Computed values

ordered Na0.5Li0.5AlSe2 (space group I-4)
functional: PET-OMAD-S+D3(BJ) (machine-learned potential)
remark: doubtful: it relaxed to a cell whose proportions differ from the given one's by over 8%
volume of the conventional unit cell (16 atoms): 371.7 Å³

w-AlN
functional: PET-OMAD-S (machine-learned potential)
volume of the conventional unit cell (4 atoms): 41.86 Å³
volume per atom: 10.47 Å³

Hf3Sb (space group I-4)
functional: r2SCAN+rVV10
volume of the conventional unit cell: 703.0 Å³
number of formula units Z: 8
volume per atom: 21.97 Å³

Sb3S2 (space group R-3m)
functional: WC
volume of the conventional unit cell (hexagonal axes, Z = 3): 382.4 Å³

Ga4AlP4As (space group Imm2)
functional: LDA
volume of the conventional unit cell (20 atoms): 409.1 Å³
volume per atom: 20.46 Å³

GaRuHo2 (space group P4/mmm)
functional: r²SCAN
volume of the conventional unit cell (Z = 1): 82.96 Å³

NiFe (space group Pm-3m)
functional: LDA
volume of the conventional unit cell (2 atoms): 21.34 Å³
volume per atom: 10.67 Å³

Si3F10 (space group Cm)
functional: r2SCAN+D4
volume of the conventional unit cell: 384.8 Å³
number of atoms in the cell: 26

ordered GaP0.8Sb0.2 (space group Cm)
functional: GFN1-xTB (tight binding)
volume of the conventional unit cell: 471.7 Å³
number of atoms in the cell: 20

Li2Ge5 (space group P4/mbm)
functional: AM05
volume of the conventional unit cell: 234.8 Å³
number of formula units Z: 2

chalcopyrite ZnSiP2
functional: SevenNet-0 (machine-learned potential)
volume of the conventional unit cell (16 atoms): 309.4 Å³
volume per atom: 19.34 Å³

NaCs2AsBr6 (space group Fm-3m)
functional: r2SCAN+rVV10
volume of the conventional unit cell (Z = 4): 1326 Å³

Ru3Fe3NbTa2Ti3 (space group Cmm2)
functional: PBEsol
volume of the conventional unit cell: 337.2 Å³
number of formula units Z: 2

SnSrN2 (space group I-42d)
functional: mBEEF
volume of the conventional unit cell: 278.2 Å³
number of formula units Z: 4

fluorite-type MgF2 (space group Fm-3m)
functional: PBE+D4
remark: doubtful: the cell isn't fully relaxed
volume of the conventional unit cell: 125.4 Å³
number of atoms in the cell: 12

SnNiPd2 (space group P4/nmm)
functional: PET-OMat-S (machine-learned potential)
volume of the conventional unit cell (8 atoms): 122.3 Å³

NiEuF5 (space group C2/c)
functional: r2SCAN+U
volume of the conventional unit cell: 413.6 Å³
number of formula units Z: 4

CdRuPBi (space group R3m)
functional: SevenNet-0 (machine-learned potential)
remark: doubtful: it relaxed to a cell whose proportions differ from the given one's by over 8%
volume of the conventional unit cell (hexagonal axes): 273.6 Å³
number of formula units Z: 3

Ac2ErHoO6 (space group P21/c)
functional: r²SCAN
volume of the conventional unit cell (Z = 2): 314.0 Å³
volume per atom: 15.70 Å³

IrMoGe (space group F-43m)
functional: PBEsol+SOC
volume of the conventional unit cell: 203.6 Å³
number of atoms in the cell: 12

Sc4Nb4C3N5 (space group R-3m)
functional: r²SCAN
volume of the conventional unit cell (hexagonal axes, Z = 3): 538.1 Å³

Fe2As (space group P4/nmm)
functional: r2SCAN+D3
volume of the conventional unit cell (6 atoms): 82.26 Å³

Sn2Sr8Ge (space group C2/m)
functional: r²SCAN
volume of the conventional unit cell: 870.1 Å³
number of atoms in the cell: 22
volume per atom: 39.55 Å³

Cu3SiSe4 (space group I-42m)
functional: r²SCAN
volume of the conventional unit cell (16 atoms): 328.2 Å³
volume per atom: 20.51 Å³